With MACE-MPA-0 (machine-learned potential), we obtain for orthorhombic CaAg3Ga2 (Cmmm) (-2% biaxial strain parallel to (001)) a lowest ω_opt(Γ) (< 0 if imaginary) of 22.45 cm-1. With PET-OMAD-S (machine-learned potential), we obtain for Cu3Sc3SiSe8 (P-4) (-1.2% biaxial strain in the (001) plane) a lowest ω_opt(Γ) (< 0 if imaginary) of 29.66 cm-1. Calculations on tetragonal CaMgS2 (P4/mmm) with PBEsol+SOC yield a lowest ω_opt(Γ) (< 0 if imaginary) of 113.1 cm-1. Calculations on cubic BTaO4 (F-43m) with PBEsol yield a lowest ω_opt(Γ) (< 0 if imaginary) of 46.29 cm-1, an average high-frequency dielectric constant of 2.670, a static refractive index n(0) averaged over directions of 1.634 and a double refraction (ne − no) of 0.000.